DFT (r2SCAN) run on La₂Rh₃ZnP₄ (P4̄m2) finished: ΔH_f = -1.12 eV per atom
r2SCAN+rVV10 run on Na₂ZrSb₂Se₆ (C2/m) finished: energy above hull (E_hull) = 10 meV per atom, atomization energy per atom = 3.70 eV per atom, density ρ = 4.89 g/cc, heat of formation with spin-orbit effects included = -0.958 eV per atom
r2SCAN+SOC run on Y₂Se₃ (yttrium sesquiselenide) (Fddd) finished: a-axis electrical conductivity per relaxation time σ/τ of the undoped material at 900 K = 0.00065 ×10¹⁸ per Ω m s, σ_b/τ (undoped, 900 K) = 0.00070 ×10¹⁸ per Ω m s, c-axis electrical conductivity per relaxation time σ/τ of the undoped material at 900 K = 0.00057 ×10¹⁸ per Ω m s
DFT (r2SCAN) run on NaMgAs (P4/nmm), at 300 K finished: median phonon MFP for thermal transport = 7.9 nm, median speed of heat-carrying phonons = 2.5 km/s, median lifetime of the phonons responsible for heat conduction = 3.2 ps
r2SCAN+rVV10 with HSE06 band edges run on Cu2SiTe3 (Cc), interstitial Cu, in the growth that favours it most (remark: further charges may be stable) finished: E_form at the VBM (q = +1) = 0.76 eV, E_form at the VBM (q = 0) = 1.52 eV, E_form at the VBM (q = -1) = 2.25 eV
DFT (r2SCAN) run on La5Ge2C2 (Pbam), (010) surface, ending in La over Ge finished: work function = 2.18 eV
DFT (r2SCAN) run on Ba₂Pb (P6₃/mmc), (0001) facet finished: surface energy per unit area = 0.51 J m⁻²
RPBE run on Nb₅Sb₂Te₂ (C2/m), (101̄) facet finished: RPBE molecular adsorption energy of N₂ = -0.45 eV
r2SCAN shifted to the HSE06 gap run on Rb₂PtH₄ (P4₂/mnm) finished: n_∞ = 1.73, high-frequency dielectric constant = 3.00, 589 nm refractive index = 1.78, Δn (long-wavelength limit) = 0.011, birefringence at 589 nm = 0.003, V_d = 20
hybrid DFT (HSE06) run on Al0.933B0.067N (P63mc), random alloy finished: calculated band-gap energy (incl. SOC) = 5.65 eV, calculated bandgap bowing coefficient b = 3.93 eV
DFT (r2SCAN) run on Na₂CaCeF₈ (I4̄m2) finished: nearest-neighbour bond length d(Ce–F) = 2.27 Å, nearest-neighbour bond length d(Ca–F) = 2.35 Å, nearest-neighbour bond length d(Na–F) = 2.40 Å
r2SCAN+rVV10 run on La₆TeBr₈ (R3̄) finished: VLT (10 nm film) = 55 %, width of the photon-energy range with hyperbolic dispersion = 0.94 eV, average imaginary part of the interband relative permittivity (800–2500 nm) = 8.3
hybrid DFT (HSE06) run on LaLu₂TaO₇ (Cmcm) finished: calculated E_g = 5.12 eV
DFT (r2SCAN) run on double perovskite Ba₂MnReO₆ finished: Curie point T_c = 240 K, mean-field transition temperature T_MF = 289 K, paramagnetic Curie temperature θ_p = 289 K, bandwidth of the spin-wave dispersion = 46 meV; vs lab value: Curie temperature = 105 K (B-site ordered perovskite)
DFT (r2SCAN) run on Hf3CrNi12 (P4/mmm) finished: total DOS at the Fermi energy calculated with SOC = 0.48 per eV per atom, cohesive energy E_c including the spin-orbit interaction = 5.11 eV per atom
hybrid DFT (HSE06) run on ordered Hf₀.₂₅Ti₀.₇₅P (Pm3̄m) (remark: without LO-TO splitting) finished: ω_max(Γ) = 414 1/cm
DFT (r2SCAN) run on Y₄AuZn₂Al (R3̄m) finished: partial DOS of Y 4d states at E_F per eV and Y atom = 0.81, partial DOS of Au 5d states at E_F per eV and Au atom = 0.12, partial DOS of Zn 3d states at E_F per eV and Zn atom = 0.011, partial DOS of Al 3p states at E_F per eV and Al atom = 0.31
DFT (r2SCAN) run on YAu₈In₂ (C2/m) finished: reflectivity for light of wavelength 450 nm = 65 %, reflectivity for light of wavelength 550 nm = 73 %, reflectivity for light of wavelength 633 nm = 76 %, reflectivity for light of wavelength 650 nm = 76 %
r2SCAN+rVV10 run on AlSiS (R3̄m) finished: ΔH_f = -0.68 eV per atom
r2SCAN+rVV10 run on PSI (P2₁2₁2₁) finished: ΔE(VB1–VB2) = 0.00 eV
optB88-vdW run on antiperovskite Sc₃SnC finished: mean density of states in a window of roughly ±0.2 eV centred on E_F = 0.508 states/eV per atom
hybrid DFT (HSE06) run on Ba₂ScTaSe₆ (R3̄m) finished: calculated E_g^dir = 0.22 eV, calculated band-gap energy (incl. SOC) = 0.22 eV, calculated lowest direct energy gap with spin–orbit effects = 0.22 eV
DFT (LDA) run on Cu₃Zn (Pm3̄m), (111) facet, film 4.2 angstroms in thickness (remark: doubtful: the k-mesh, or the interpolation on it, may be too coarse) finished: mean density of states in a window of roughly ±0.2 eV centred on E_F = 0.380 states/eV per atom
DFT (PBEsol) run on TaW₈ (I4/mmm), neutral missing W atom (next to 2 Ta and 6 W), calculated in a cell of 27 atoms (remark: doubtful) finished: mean density of states in a window of roughly ±0.4 eV centred on E_F = 0.548 states/eV per atom
hybrid DFT (HSE06) run on Cu₂InAlS₂Se₂ (P1), at a pressure of 4.5 GPa finished: unit-cell edge length a = 5.478 Å, b-axis lattice constant = 5.481 Å, unit cell dimension c = 6.675 Å, density ρ = 4.980 g/cc, avg. NN distance r_NN = 2.306 Å, shortest Al–X distance (X in the first shell) = 2.240 Å
hybrid DFT (HSE06) run on Sr₂Au (Pnnm), +1.2% (010) biaxial strain finished: calculated E_g = 0.00 eV
DFT (r2SCAN) run on NiSi(100)/Si(111) contact with Ge dopant atoms on interfacial Si sites, 1.3 × 10¹⁴ atoms per square centimeter (remark: the contact is strongly strained; an idealized interface; this method failed its lab check) finished: interface segregation energy E_seg with respect to bulk Si = -0.01 eV, E(solute at interface) − E(solute in bulk NiSi) = -0.44 eV, solute partitioning energy from silicon into NiSi = 0.43 eV
HISS run on MnRhNiAl (Pmmm) (remark: doubtful: it relaxed to a cell whose proportions differ from the given one's by over 8%) finished: atomic volume = 13.1 Å³/atom
hybrid DFT (HSE06) run on Mo7Ag (C2/m), neutral Mo-on-Ag antisite, 32-atom cell finished: mean density of states in a window of roughly ±0.4 eV centred on E_F = 0.489 states/eV per atom
r2SCAN+U run on CrTa₂O₅N (Pmn2₁) finished: K/G = 2.09, longitudinal sound velocity = 6.85 km/s, shear wave velocity = 3.70 km/s, v_m = 4.13 km/s, Debye temp. = 549 K, minimum lattice thermal conductivity κ_min = 1.6 W/(m·K)
r2SCAN+rVV10 shifted to the HSE06 gap run on CsAcMnS₄ (P2₁/m) finished: calculated E_onset − E_g = 0.03 eV, photon energy hν at the 10 per micron onset of direct absorption = 2.31 eV, direct optical absorption coefficient α at λ = 589 nm = 1.2 per μm, η_max of an ideal 0.5 μm thick solar cell (direct transitions only) = 27.8 %
r2SCAN with HSE06 band edges run on ScVO2(SeO3)2 (P21/c), Si on V's site finished: (+/0) CTL above the VBM = 1.07 eV, (+/0) CTL below the CBM = 2.88 eV, (0/-) CTL above the VBM = 1.93 eV, (0/-) CTL below the CBM = 2.03 eV